Calculated properties

According to r²SCAN+rVV10, CdGa4Sb4S [R3m, rhombohedral] has a volume of the unit cell (hexagonal axes) of 834.6 Å³ and a number of atoms in the cell of 30. According to r²SCANh, Ge2Te5 [C2/m, monoclinic] has a unit cell volume (Z = 2) of 467.2 Å³. At the PET-OMAD-S (machine-learned potential) level, TiNbCl6 [Fm-3m, cubic] shows a cell volume V of 865.8 Å³ and a number of formula units Z of 4. At the r²SCAN+rVV10 level, Rb2GeBr6 [Fm-3m, cubic] shows a unit cell volume (Z = 4) of 1121 Å³. According to r2SCAN, Ni2TeO6 [P312, trigonal] has a volume of the unit cell of 91.35 Å³ and a number of atoms in the cell of 9. At the r2SCAN level, Sr3CuFe2O8 [Pmmm, orthorhombic] shows a unit cell volume (Z = 1) of 167.6 Å³. According to r²SCAN+D3(BJ), SrCaNI [R-3m, rhombohedral] has a volume of the conventional unit cell (hexagonal axes) of 587.2 Å³, a number of formula units Z of 6 and a volume per atom of 24.47 Å³. According to optB88-vdW, TaSi [Cmcm, orthorhombic] has a volume of the unit cell of 124.4 Å³, a number of formula units Z of 4 and a volume per atom of 15.55 Å³. According to EAM (force field), Al3Mo2 [Fmmm, orthorhombic] (remark: doubtful: it relaxed to a cell whose proportions differ from the given one's by over 8%) has a unit cell volume (Z = 4) of 338.9 Å³ and a volume per atom of 16.94 Å³. At the SevenNet-l3i5 (machine-learned potential) level, Ba3In4O9 [R32, rhombohedral] shows a volume of the conventional unit cell (hexagonal axes) of 773.4 Å³, a number of formula units Z of 3 and a volume per atom of 16.11 Å³. At the r2SCAN level, Y4RhAl [F-43m, cubic] shows a volume of the unit cell (Z = 16) of 2471 Å³. At the PBE level, ZrTiCo4 [R-3m, rhombohedral] shows a cell volume V (hexagonal axes) of 466.2 Å³ and a number of formula units Z of 6.